First-principles data

tetragonal LiFrI2 in P4/nmm by r2SCAN+rVV10 -> distance to the next valence band 0.00 eV